La2AlTe [Cmcm], on the lattice of La2InTe; r²SCAN; lowest optical phonon frequency at Γ (imaginary shown as negative) 40.39 cm-1
Hg0.6875Zn0.3125S0.375Te0.625/Zn0.0625Cd0.5625Mg0.375S0.375Te0.625 on ZnTe(001); HSE06 with spin–orbit coupling; conduction band offset ΔEc (positive if lower in Hg0.6875Zn0.3125S0.375Te0.625) 0.967 eV; valence band offset ΔEv (positive if lower in Zn0.0625Cd0.5625Mg0.375S0.375Te0.625) 0.389 eV; computed bandgap of Hg0.6875Zn0.3125S0.375Te0.625 0.358 eV; computed bandgap of Zn0.0625Cd0.5625Mg0.375S0.375Te0.625 1.715 eV